Computed values

When CuAl3 (P-6m2) is calculated with MACE-MPA-0 (machine-learned potential), the volume of the conventional unit cell is 60.06 Å³ and the number of formula units Z is 1.
We ran r²SCAN on Ni9InSn2 (P4/mmm) (remark: doubtful) and found that its volume of the conventional unit cell is 151.5 Å³ and its number of atoms in the cell is 12.
When C5H4F2OS2 (C2/c) is calculated with r²SCAN+rVV10, the volume of the conventional unit cell (Z = 4) is 697.8 Å³.
When orthorhombic KYCrO₃ (#44) is calculated with MACE-MPA-0 (machine-learned potential) (remark: not the ground state), the volume of the conventional unit cell (12 atoms) is 173.7 Å³ and the volume per atom is 14.48 Å³.
We ran r²SCAN on orthorhombic Co₂WSi₂ (#69) and found that its volume of the conventional unit cell (20 atoms) is 242.3 Å³.
When ScCd2 (Fd-3m) is calculated with GGA-PBEsol, the volume of the conventional unit cell (24 atoms) is 508.2 Å³.
We ran revTPSS on cubic lanthanum hexaboride (#221) and found that its volume of the conventional unit cell (Z = 1) is 70.79 Å³ and its volume per atom is 10.11 Å³.
When orthorhombic SrCuScTe₃ (#63) is calculated with r²SCAN, the volume of the conventional unit cell (Z = 4) is 673.4 Å³.
We ran r²SCAN+SOC on hexagonal Ti₄AlC₂Se (#187) and found that its volume of the conventional unit cell (Z = 1) is 109.5 Å³.
We ran rev-vdW-DF2 on monoclinic diarsenic triselenide (#12) and found that its volume of the conventional unit cell (20 atoms) is 486.1 Å³ and its volume per atom is 24.30 Å³.
When cubic NiAsSe (#198) is calculated with SevenNet-l3i5 (machine-learned potential), the volume of the conventional unit cell (12 atoms) is 202.1 Å³.
We ran r²SCAN+SOC on tetragonal Ta₄GeSi₇ (#99) and found that its volume of the conventional unit cell is 176.2 Å³ and its number of formula units Z is 1.
We ran CHGNet 0.3.0 (machine-learned potential) on tetragonal Ti₂Fe (#139) and found that its volume of the conventional unit cell is 86.86 Å³ and its number of formula units Z is 2.
We ran r²SCAN on cubic RhCoP (#216) and found that its volume of the conventional unit cell (12 atoms) is 151.2 Å³.
We ran GGA-PBEsol on tetragonal KLiS (#129) and found that its volume of the conventional unit cell is 126.1 Å³ and its number of atoms in the cell is 6.
When hexagonal lithium chloride (#186) is calculated with r²SCAN, the volume of the conventional unit cell is 81.80 Å³, the number of formula units Z is 2 and the volume per atom is 20.45 Å³.